We ran r2SCAN on boron at an interstitial site in Sc₅As₄Te (Immm, #71) and found that its binding energy of an extra boron atom to the host lattice is -2.76 eV, its V(host + one B atom) − V(host) is 5.0 Å^3 and its change in total magnetic moment of the cell on adding one B atom is 0.00 Bohr magnetons.